DFT results

| crystal | symmetry | theory | resistivity × MFP, worst axis [×10⁻¹⁶ Ω m²] |
|---|---|---|---|
| MgTi5Pt6 | Immm | r²SCAN | 26.2 |
| TaV5Mo4 | P4/mmm, No. 123 | r²SCAN | 10.3 |
| ScAl | Pbam | r²SCAN | 21.9 |
| Ag3Zn3Al | P63/m, No. 176 | r²SCAN | 11.3 |